{"formula": "Y2Ni3Ge4", "sg": "Cmce", "xc": "DFT-r2SCAN", "cell volume [Å³]": 577.1, "number of formula units Z": 4}
{"formula": "LiZrRuSb", "sg": "F-43m", "xc": "PET-OMAD-S (machine-learned potential)", "cell volume (Z = 4) [Å³]": 260.0}
{"formula": "MnCo3", "sg": "P4/mmm", "xc": "MEAM (force field)", "cell volume (4 atoms) [Å³]": 44.76}
{"formula": "SrMgTl2", "sg": "Fm-3m", "xc": "DFT-r2SCAN", "cell volume (Z = 4) [Å³]": 452.9}
{"formula": "Be5B12", "sg": "P1", "xc": "r2SCANh", "cell volume [Å³]": 126.8, "number of formula units Z": 1}
{"formula": "Cs9Mo6Re5O40", "sg": "P1", "xc": "DFT-r2SCAN", "cell volume [Å³]": 1249, "number of formula units Z": 1}
{"formula": "ordered Ta0.5Nb0.5Si2", "sg": "P6_222", "xc": "r2SCAN+rVV10", "cell volume [Å³]": 259.4, "number of atoms in the cell": 18}
{"formula": "K2WO4", "sg": "C2/m", "xc": "DFT-r2SCAN", "cell volume [Å³]": 511.3, "number of atoms in the cell": 28}